{"formula": "ZrMo", "sg": "Pm-3m", "case": "on the lattice of TiMo", "xc": "r²SCAN", "remark": "doubtful", "bulk resistivity at room temperature [μΩ cm]": 18.9}